compound; space group; case; experiment; functional; remark; result
Ca₆Al₂N; No. 12; -; -; DFT-r2SCAN; -; calculated band gap Eg 0.00 eV
orthorhombic Y₃Ge₄(001)/trigonal CaMg₂As₂(0001); -; -; -; r²SCAN+rVV10; -; "shortest film–substrate distance 2.66 Å; interfacial dipole energy -0.0493 eV"
Ba₂Al₃Si; No. 187; on the lattice of Ba2Ga3Si; -; optPBE-vdW; -; density of states within about 0.2 eV of the Fermi energy 0.722 states/eV per atom
In5PAs2Sb2; Imm2; +1.2% shear strain between [100] and [001]; -; SCAN0; doubtful: the step to a band edge, which was taken from another method's bands, may not hold here; calculated band gap Eg 0.88 eV
V₃CoNi₂; No. 123; -; -; DFT-r2SCAN; -; "V–Co nearest-neighbor distance 2.51 Å; Ni–Ni nearest-neighbor distance 2.53 Å; V–V nearest-neighbor distance 2.53 Å"
HfRh/Ge(111) interface; -; -; -; DFT-r2SCAN; -; interface energy 0.27 J m⁻²
monoclinic ZrO2; P21/c; N on O's site; -; DFT-HSE06; -; "metastable (0/+1) CTL above the VBM 1.98 eV; metastable (0/+1) CTL below the CBM 3.22 eV; metastable (-1/0) CTL above the VBM 1.52 eV; metastable (-1/0) CTL below the CBM 3.69 eV"
KSbSeS; P-1; at 300 K; -; r²SCAN+rVV10; -; "frequency below which phonons contribute 50% of κL 30 cm-1; frequency below which phonons contribute 90% of κL 115 cm-1"
rhombohedral IrF₃(0001)/rhombohedral InF₃(0001); -; -; -; r²SCAN+rVV10; -; "interface separation energy 1.88 J m⁻²; shortest film–substrate distance 2.01 Å; interfacial dipole energy 1.21 eV"
K₂VCl₄; No. 139; -; -; r²SCAN+U+rVV10; -; electron effective mass 1.30 m0
TaMnCoGa; No. 216; at 600 K; -; DFT-r2SCAN; -; "frequency below which phonons contribute 50% of κL 93 cm-1; frequency below which phonons contribute 90% of κL 200 cm-1"
LiAg₂Ge; No. 225; -; -; DFT-r2SCAN; -; "root-mean-square Fermi velocity 1.08 ×10⁶ m/s; ω_log 7.8 meV; root-mean-square phonon energy ħω_2 weighted by electron–phonon coupling 13 meV; Eliashberg function moment 2∫ω α²F(ω) dω 94 meV²; median phonon energy weighted by α²F(ω)/ω 7.5 meV; phonon cutoff energy 39 meV"
Ag₂Ga₂Se₃S; No. 5; vacancy on the sulfur sublattice; -; DD-RSH-CAM; -; "(0/+2) CTL above the VBM 0.87 eV; (0/+2) CTL below the CBM 1.24 eV; (-1/0) CTL above the VBM 1.81 eV; (-1/0) CTL below the CBM 0.30 eV; (-2/-1) CTL above the VBM 2.09 eV; (-2/-1) CTL below the CBM 0.02 eV"
Sc₃Ni₄Si₄; No. 71; -; -; DFT-r2SCAN; -; "temperature coefficient of resistance (TCR) at 300 K 0.40 % per K; specific electrical resistance at 77 K 3.6 uOhm cm; 8 nm wire resistivity at 300 K along the best of three axes 41 uOhm cm; current-weighted carrier mean free path ℓ (300 K) 7.1 nm; Drude relaxation time at 300 K 18 fs; Wiedemann–Franz estimate of κe at T = 300 K 21 W/(m·K)"
HgZn₂Be₂S₅; No. 4; sulfur-site phosphorus; -; the study of a defect (r²SCAN+rVV10, against HSE06's band edges, with one trapped carrier's self-interaction removed); -; defect formation energy E_f (EF at midgap, most favorable chemical potentials) 1.30 eV
InAlN2; R3m; -; Al0.5In0.5N (alloy, wurtzite, P63mc): optical gap = 2.56 eV (film, sputtered on sapphire, degenerate n-type 10^20-10^21 cm-3, Burstein-Moss shifted); DFT-PBEsol; -; calculated lowest direct bandgap 0.803 eV